DFT results

r²SCAN gives AsMg2P3Si2 (C2) an elastic constant (C46) of 5.6 GPa. r2SCAN+U gives Cu3NdO12Ru4 (Im-3) a states at the Fermi level of 0.28 per eV per atom. r²SCAN gives HfNb2Ti4 (R-3m) a mean Bader basin volume (Hf) of 22.9 Å³, a mean Bader basin volume (Ti) of 14.9 Å³ and a mean Bader basin volume (Nb) of 23.1 Å³. r²SCAN gives HgSeTeZn (Cm) a bulk modulus of 48 GPa. PBEsol gives Mg2SeTe (P4/mmm) an elastic constant C33 of 112.1 GPa, an elastic constant C44 of 34.37 GPa, a Poisson's ratio (Hill average) of 0.229, a longitudinal speed of sound in a polycrystal of 4.798 km/s, a transverse speed of sound in a polycrystal of 2.846 km/s and an elastic Debye temperature of 329.4 K. r²SCAN gives AgCoSe4 (P2/m) a mean Bader charge (Ag) of 0.40 e, a mean Bader charge (Co) of 0.58 e and a mean Bader charge (Se) of -0.24 e. r²SCAN predicts that CaMgSb (I4/mmm) has an energy of formation of -0.86 eV/atom. r²SCAN gives GeOs2Ti (Fm-3m) an energy of formation of -0.44 eV/atom. HSE06 gives BeAl2S4 (I-42m) a computed band gap of 4.00 eV. r²SCAN gives Al2CrS4 (P-1) a Curie Weiss temperature of -213 K. r2SCAN+rVV10 predicts that BiSr2 (I4/mmm) has a states at the Fermi level of 0.29 per eV per atom. r²SCAN predicts that ZrV2Se4 (Cm) (at 300 K) has a lattice thermal conductivity of 5.4 W/(m K), an isotopically pure lattice thermal conductivity of 5.5 W/(m K), a lattice thermal conductivity in 100 nm grains of 3.5 W/(m K), a lattice thermal diffusivity of 2.9 mm²/s, an isochoric heat capacity of 1.85 MJ/(m³ K) and a heat capacity weighted anharmonic linewidth percent of frequency of 0.91. HSE06 + spin-orbit coupling gives hole carriers in Ag3F8P (C222) (remark: The holes are so heavy that they may hop rather than move in bands, which the calculation assumes) a Seebeck coefficient at 900 K (doping 1e+18 per cm³) of 838 μV/K, a Seebeck coefficient at 900 K (doping 1e+19 per cm³) of 640 μV/K, a Seebeck coefficient at 900 K (doping 1e+20 per cm³) of 441 μV/K and a Seebeck coefficient at 900 K (doping 1e+21 per cm³) of 241 μV/K. r2SCAN+U gives the (01-12) surface of CoZrF6 (R-3m) (ending in half a plane of F over CoZrF4) an outer atoms move out from slab middle (F) of 0.01 Å. r²SCAN gives MoP2Pd (P63/mmc) a reflectance (450 nm) of 46 %, a reflectance (550 nm) of 50 %, a reflectance (633 nm) of 50 % and a reflectance (650 nm) of 49 %. PBEsol+DMFT predicts that In2Ti2O7 (C2/m) has a largest lasting moment of a d shell in the paramagnet of 0.018 μB and a largest instantaneous moment of a d shell of 1.193 μB.